Task: estimate the r²SCAN+D3(BJ)-ATM result for monoclinic Al2O3 (P2_1/c, no. 14).
Answer: cell volume 189.5 Å³, number of formula units Z 4 and volume per atom 9.476 Å³